Q: What does r2SCAN give for CeCo₂Ni₃ (space group Cmmm)?
A: The total spin moment is 3.17 μB/formula unit.

Q: What does HSE06 give for TlLu₂GaS₄ (space group R3̄m)?
A: The total spin moment is 0.00 μB/formula unit.